Simulation summary

Within r²SCAN+rVV10 with independent particles and HSE06's gap, at 589 nm, LuAcS3 (Cmcm) (gap: HSE06, wavelength: 589, thickness: 500) is found to have a refractive index n at 589 nm (below the direct band gap) of 2.61 and a double refraction at 589 nm (if that is longer than the direct-gap wavelength) of 0.062. Within r²SCAN with independent particles and G0W0's gap, at 589 nm, KZn2PS (I4mm) (gap: G0W0, wavelength: 589, thickness: 500) is found to have a refractive index n at 589 nm (below the direct band gap) of 2.49 and a double refraction at 589 nm (if that is longer than the direct-gap wavelength) of 0.166. Within r²SCAN with independent particles and HSE06's gap, at 589 nm, GaSbO4 (Cmmm) (gap: HSE06, wavelength: 589, thickness: 500) is found to have a refractive index n at 589 nm (below the direct band gap) of 1.97 and a double refraction at 589 nm (if that is longer than the direct-gap wavelength) of 0.087. ordered Ba0.5Sr0.5S (R-3m) (gap: HSE06, wavelength: 589, thickness: 500) was studied in r²SCAN with independent particles and HSE06's gap, at 589 nm, where its refractive index n at 589 nm (below the direct band gap) equals 2.17 and its double refraction at 589 nm (if that is longer than the direct-gap wavelength) equals 0.006.